DFT results

* NaTlBi2 (P4/mmm, tetragonal): r2SCAN total spin moment 0.00 μB/formula unit